Calculated properties

## gadolinium scandium aluminum oxide Gd16ScAl15O47 [P1]
r2SCAN results
density: 7.36 g/cm³
E_compound − E_competing phases: 26 meV atom⁻¹
cohesive energy per atom: 6.78 eV per atom